DFT results

When the yttrium titanium oxide YTi2O5 (Cc) is calculated with r2SCAN+U, the cell volume V is 386.2 Å³ and the number of formula units Z is 4.
When Cu1 Ge1 In2 O6 (P2_1/c) is calculated with r2SCAN, the volume of the conventional unit cell (Z = 8) is 916.8 Å³.
We ran SOGGA11 on As1 Cu6 N1 (Fm-3m) and found that its unit-cell volume (32 atoms) is 610.2 Å³ and its volume per atom is 19.07 Å³.
When B5 Si1 Zr3 (P-62m) is calculated with r2SCAN, the volume of the unit cell (9 atoms) is 101.1 Å³.